DFT results

According to MACE-MPA-0 (machine-learned potential), PbV₂O₆ [P-31m] has a volume of the unit cell of 120.0 Å³ and a number of atoms in the cell of 9.
According to PBEsol, Sc₄TiO₄Se₄ [C2/m] has a unit cell volume of 417.5 Å³ and a number of atoms in the cell of 26.
According to r²SCAN, Gd2ICl5 [Amm2] has a unit cell volume of 458.2 Å³, a number of formula units Z of 2 and a volume per atom of 28.64 Å³.
At the r²SCAN level, NaBeSb [P6₃/mmc] shows a conventional cell volume of 138.7 Å³, a number of formula units Z of 2 and a volume per atom of 23.12 Å³.
At the r2SCAN+rVV10 level, PdB₂₆N₂₇ [P1] shows a unit cell volume (54 atoms) of 486.5 Å³.
According to PET-OMat-S (machine-learned potential), zincblende SiGe has a volume of the conventional unit cell of 175.6 Å³, a number of atoms in the cell of 8 and a volume per atom of 21.95 Å³.
At the r²SCAN level, Rb₃Ca₂Cl₂F₅ [I4/mmm] shows a unit cell volume (24 atoms) of 516.5 Å³.
At the r²SCAN level, MnAu4 [C2/m] (remark: not the ground state) shows a volume of the conventional unit cell (10 atoms) of 171.1 Å³.